DFT results

Calculations on Na2Po5 in C2/m with r2SCAN+rVV10 yield a bare Drude plasma energy of 3.80 eV, a minimum unscreened plasma energy over polarizations of 1.73 eV, a lowest plasmon frequency of 13.06 eV, a solar absorptance at zero transmittance of 46 % and a width of the hyperbolic region of 1.40 eV.
With r²SCAN, we obtain for Hf$_{2}$V$_{3}$Cr in R$\bar{3}$m a bare Drude plasma energy of 3.18 eV, a lowest plasmon frequency of 19.13 eV, a plasmonic FOM (−Re ε/Im ε) at 633 nm of 0.04, a solar absorptance at zero transmittance of 40 %, a daylight transmission at 10 nm thickness of 15 % and a width of the hyperbolic region of 0.00 eV.